Li2S [Fm-3m] | time-dependent LDA | energy loss at the strongest EEL peak by time-dependent density functional theory: 17.3 eV